Calculated properties

We ran DFT-HSE06 on InCs2Cl5 in P4/mmm, #123 (uniaxial [100] strain of -0.5%) and found that its volume per atom is 37.2 A^3/atom.